DFT results

When Mg8In in I4/mmm, tetragonal is calculated with anisotropic Eliashberg theory in r2SCAN, the anisotropic Eliashberg Tc (r2SCAN, with any spin-orbit correction) is 0.0 K.